First-principles data

TM predicts that Co4NiAg3 (R-3m, no. 166) (remark: another spin order may be lower) has a net moment per formula unit of 7.49 μB. DFT-r2SCAN predicts that AlNi6Cu (P4/mmm, no. 123) has a net moment per formula unit of 2.91 μB. r2SCAN+rVV10 predicts that CsIn2GaTh3Te3 (Immm, no. 71) has a net moment per formula unit of 0.00 μB. DFT-r2SCAN gives V5NiIn2 (I4/mcm, no. 140) a net moment per formula unit of 0.00 μB. DFT-r2SCAN predicts that ferric potassium sulfate (KFe(SO4)2) (C2/m, no. 12) has a net moment per formula unit of 0.00 μB. DFT-r2SCAN gives Sr3Y2Si3 (Cmce, no. 64) (remark: the magnetic order is undecided) a net moment per formula unit of 0.84 μB. PW91 gives CsCl-type CoSi (Pm-3m) a net moment per formula unit of 0.63 μB. DFT-r2SCAN predicts that VCrC (P3m1, no. 156) has a net moment per formula unit of 0.00 μB. r2SCAN+rVV10 gives Ca4MnS5 (R-3m, no. 166) a net moment per formula unit of 0.00 μB. DFT-r2SCAN predicts that TlPdSe (Pnma, no. 62) has a net moment per formula unit of 0.00 μB. DFT-r2SCAN predicts that La11Cr4ThN20 (P422, no. 89) has a net moment per formula unit of 0.00 μB. vdW-DF-cx gives InSbO3 (R-3, no. 148) a net moment per formula unit of 0.00 μB.